| crystal | space group | system | method | remark | absolute Seebeck coefficient S(T = 600 K) at doping level N = 1e+18 cm⁻³ [uV/K] | absolute Seebeck coefficient S(T = 600 K) at doping level N = 1e+20 cm⁻³ [uV/K] | absolute Seebeck coefficient S(T = 600 K) at doping level N = 1e+21 cm⁻³ [uV/K] |
|---|---|---|---|---|---|---|---|
| trigonal Bi3Te2S | #164 | negative charge carriers (e⁻) | r2SCAN with spin–orbit coupling | The undoped crystal's own electrons and holes change the coefficient by 10 μV/K or more up to 10²⁰ per cm³ at 300 K, up to 10²⁰ at 600 K and up to 10²¹ at 900 K, and the second set's often at heavier doping and lower temperature too. Those values, of which some even have their sign reversed, hang on the gap, and on giving electrons and holes the same relaxation time. r2SCAN usually makes a gap too narrow. HSE06 gives these bands a gap of 0.04 eV | 25 | -45 | -56 |